{"formula": "BaSrTi2O6 (barium strontium titanium oxide)", "sg": "No. 107", "case": "neutral Sr vacancy, μ_Sr at the Sr-rich limit", "xc": "DFT (r2SCAN)", "defect formation enthalpy ΔHf [eV]": 9.21}
{"formula": "HgCd2S3 (mercury cadmium sulfide)", "sg": "No. 36", "xc": "r2SCAN and r2SCAN+rVV10", "remark": "signs depend on the cell's orientation", "electronic contribution to the Pockels coefficient r33 [pm/V]": 2.62, "electronic contribution to the Pockels coefficient r23 [pm/V]": -1.48, "electronic contribution to the Pockels coefficient r42 [pm/V]": -1.45, "electronic contribution to the Pockels coefficient r51 [pm/V]": -1.38, "electronic contribution to the Pockels coefficient r13 [pm/V]": -1.41}
{"formula": "Y2MgFe2", "sg": "P4/mbm", "xc": "DFT (r2SCAN)", "unscreened free-electron (Drude) plasma energy [eV]": 2.94, "lowest plasmon energy [eV]": 12.90, "−ε1/ε2 at 633 nm": 0.26, "solar absorptivity of the opaque material [%]": 42, "visible light transmittance of a 10 nm film [%]": 27, "width of the hyperbolic frequency range [eV]": 0.00}
{"formula": "C16H12N6S4Zn", "sg": "No. 2", "xc": "r2SCAN+rVV10", "ΔEf [eV atom⁻¹]": -0.03}
{"formula": "LiNiUS3 (lithium nickel uranium sulfide)", "sg": "No. 11", "xc": "hybrid DFT (HSE06)", "calculated smallest direct band-gap energy Eg,dir [eV]": 1.13}
{"formula": "SrZnSnSe4 (strontium zinc tin selenide)", "sg": "No. 40", "xc": "r2SCAN+rVV10", "B/G": 1.85, "longitudinal wave speed cL [km s⁻¹]": 3.56, "transverse sound velocity [km s⁻¹]": 2.00, "average sound velocity [km s⁻¹]": 2.22, "θD [K]": 218, "κ_min [W m-1 K-1]": 0.46}
{"formula": "In5Se8", "sg": "F-43m", "xc": "DFT (r2SCAN)", "modulus of elasticity in shear [GPa]": 8, "modulus of elasticity in tension [GPa]": 24}
{"formula": "BaY2MnS5 (barium yttrium manganese sulfide)", "sg": "No. 140", "xc": "DFT (r2SCAN)", "remark": "without LO-TO splitting", "top zone-centre optical mode [cm⁻¹]": 398}